Calculated properties

r2SCAN+rVV10 run on RbNbSBr4 [C2], (100) surface finished: surface semilocal EA = 5.23 eV, depth of the valence band maximum below the vacuum level in semilocal DFT = 7.10 eV
r2SCAN+rVV10 run on monoclinic AgMgGaTe3(010) [#8] finished: surface semilocal EA = 4.39 eV, depth of the valence band maximum below the vacuum level in semilocal DFT = 4.99 eV
r2SCAN+rVV10 run on monoclinic Cs4Zn3As2S2(100) [#12] finished: surface semilocal EA = -0.03 eV, depth of the valence band maximum below the vacuum level in semilocal DFT = 1.79 eV
r2SCAN+rVV10 run on cubic NaSrSnNbO6(110) [#216] finished: surface semilocal EA = 2.98 eV, depth of the valence band maximum below the vacuum level in semilocal DFT = 6.94 eV